DFT results

Y4NiRu2 in R-3m / DFT (r2SCAN) / energy above hull: 55 meV/atom / cohesive energy: 5.11 eV/atom / states at Fermi level: 0.47 per eV per atom / unenhanced Sommerfeld coefficient: 7.84 mJ/(mol K²) / density: 6.66 g/cm³
Al<sub>2</sub>SiTe in I-42d, no. 122 / PET-OMAD-S (machine-learned potential) / lowest optical phonon at the zone centre (negative if imaginary): 69.18 cm⁻¹ / mean linear thermal expansion coefficient at 300 K: 1.732 10⁻⁶/K / mean Grüneisen parameter at 300 K: 0.199 / heat capacity at constant pressure at 300 K: 88.24 J/(mol K) / entropy at 298.15 K: 119.68 J/(mol K)
Ba-Sr-Ag compound Ba<sub>12</sub>SrAg<sub>6</sub> in Im-3, no. 204 / DFT (r2SCAN) / energy above hull: 19 meV/atom / cohesive energy: 2.45 eV/atom / states at Fermi level: 0.84 per eV per atom / unenhanced Sommerfeld coefficient: 37.4 mJ/(mol K²) / density: 4.31 g/cm³
Ag-Au-Zn compound Ag<sub>2</sub>AuZn<sub>2</sub> in Immm, no. 71 / DFT (r2SCAN) / energy above hull: 80 meV/atom / cohesive energy: 2.47 eV/atom / states at Fermi level: 0.25 per eV per atom / unenhanced Sommerfeld coefficient: 3.00 mJ/(mol K²) / density: 10.86 g/cm³ / formation energy with spin-orbit coupling: -0.050 eV/atom
Sc-Pt-Pd-Ni compound Sc<sub>4</sub>Pt<sub>2</sub>PdNi in R-3m, no. 166 / PBEsol+DMFT / electronic heat capacity coefficient γ: 14.040 mJ/(mol K²)
Ni-In compound NiIn<sub>2</sub> in Fddd, no. 70 / DFT (r2SCAN) / energy above hull: 35 meV/atom / cohesive energy: 3.31 eV/atom / states at Fermi level: 0.36 per eV per atom / unenhanced Sommerfeld coefficient: 2.55 mJ/(mol K²) / density: 8.74 g/cm³
73.4HfO<sub>2</sub>-14.6Sc<sub>2</sub>O<sub>3</sub>-12Al<sub>2</sub>O<sub>3</sub> glass (mol%) / r2SCAN+rVV10 (remark: a learned potential made the glass) / vibrational entropy at 300 K: 2.24 k_B per atom / zero-point energy: 71.9 meV/atom
Sc-Zr-Co-Zn compound ScZrCoZn in P4mm, no. 99, +1.5% [001]/[100] shear strain / PBEsol+DMFT / electronic heat capacity coefficient γ: 14.400 mJ/(mol K²)
lead yttrium oxide PbY<sub>2</sub>O<sub>2</sub> in I4/mmm, no. 139 / DFT (r2SCAN) / energy above hull: 0.0 meV/atom / cohesive energy: 6.15 eV/atom / states at Fermi level: 0.24 per eV per atom / unenhanced Sommerfeld coefficient: 2.80 mJ/(mol K²) / density: 6.71 g/cm³ / formation energy with spin-orbit coupling: -2.820 eV/atom
Ca-Zn-Al compound Ca<sub>2</sub>Zn<sub>5</sub>Al<sub>3</sub> in P-4m2, no. 115 / DFT (r2SCAN) / energy above hull: 76 meV/atom / cohesive energy: 2.48 eV/atom / states at Fermi level: 0.39 per eV per atom / unenhanced Sommerfeld coefficient: 9.3 mJ/(mol K²) / density: 4.20 g/cm³
copper sulfide CuS in C2/c, no. 15 / PBEsol+DMFT / electronic heat capacity coefficient γ: 1.648 mJ/(mol K²)
lanthanum indium chromium sulfide La<sub>3</sub>InCrS<sub>7</sub> in P1, no. 1 / DFT (r2SCAN) / vibrational entropy (50 K): 48 J/(mol K) / vibrational entropy (100 K): 139 J/(mol K) / vibrational entropy (200 K): 293 J/(mol K) / vibrational entropy (298 K): 400 J/(mol K) / vibrational entropy (600 K): 601 J/(mol K) / vibrational entropy (1000 K): 751 J/(mol K)
niobium iron boride Nb<sub>2</sub>Fe<sub>21</sub>B<sub>6</sub> in Fm-3m, no. 225 / DFT (r2SCAN) / energy above hull: 54 meV/atom / cohesive energy: 5.27 eV/atom / states at Fermi level: 0.68 per eV per atom / unenhanced Sommerfeld coefficient: 46.4 mJ/(mol K²) / density: 7.67 g/cm³
ordered Zr<sub>0.75</sub>Ti<sub>0.25</sub>Zn<sub>2</sub> in R3m, no. 160 / DFT (r2SCAN) / energy above hull: 2 meV/atom / cohesive energy: 3.15 eV/atom / states at Fermi level: 0.43 per eV per atom / unenhanced Sommerfeld coefficient: 3.03 mJ/(mol K²) / density: 7.24 g/cm³
3R-InAgO<sub>2</sub> / DFT (r2SCAN) / mean linear thermal expansion coefficient at 300 K: 5.536 10⁻⁶/K / mean Grüneisen parameter at 300 K: 0.878 / heat capacity at constant pressure at 300 K: 82.64 J/(mol K) / entropy at 298.15 K: 106.28 J/(mol K)
Mo-Mn compound Mo<sub>13</sub>Mn<sub>3</sub> in Amm2, no. 38 / DFT (r2SCAN) / energy above hull: 72 meV/atom / cohesive energy: 5.11 eV/atom / states at Fermi level: 0.68 per eV per atom / unenhanced Sommerfeld coefficient: 25.6 mJ/(mol K²) / density: 9.58 g/cm³